DFT results

[r²SCAN] BaTi₃N₄ in P4/nmm, tetragonal: net magnetic moment = 0.00 μB per formula unit
[r²SCAN] Heusler Co₂NbGa: net magnetic moment = 2.0 μB per formula unit
[r²SCAN] Mn₂Fe₂BAs₂ in I4/m, tetragonal: net magnetic moment = 10.3 μB per formula unit
[r²SCAN] MoCoP in Pnma, orthorhombic: net magnetic moment = 0.14 μB per formula unit
[PBE+U] YCrSi₂O₇ in Cmme, orthorhombic (remark: another spin order may be lower): net magnetic moment = 3.00 μB per formula unit
[r²SCAN] Ca₂HfVO₆ in P4/mmm, tetragonal (remark: doubtful; another spin order may be lower): net magnetic moment = 1.0 μB per formula unit
[r2SCAN+U] Rb₃La₃PuO₈ in R-3m, rhombohedral: net magnetic moment = 4.00 μB per formula unit
[HSE06] BaNd₂CuO₅ in P4/mbm, tetragonal (remark: 4f moments left out): net magnetic moment = 1.00 μB per formula unit
[PBEsol] ThRuGe₂ in Pnma, orthorhombic: net magnetic moment = 0.00 μB per formula unit
[PBE] Ta2Mo4Fe7 in R-3m: net magnetic moment = 0.00 μB per formula unit
[r2SCAN+U] MgMn₂Rh₂O₈ in Imm2, orthorhombic (remark: the magnetic order is undecided): net magnetic moment = 0.00 μB per formula unit
[AM05] CoCu₃Al in I4mm, tetragonal (remark: another spin order may be lower): net magnetic moment = 1.26 μB per formula unit
[r2SCAN+U] Li₄Fe₃F₁₂ in P1, triclinic: net magnetic moment = 6.00 μB per formula unit
[r²SCAN] PaRu₃C in Pm-3m, cubic: net magnetic moment = 0.00 μB per formula unit
[PBEsol] CuV₂Te₄ in C2/m, monoclinic: net magnetic moment = 3.45 μB per formula unit
[LDA] half-Heusler MnCoSb in F-43m: net magnetic moment = 2.84 μB per formula unit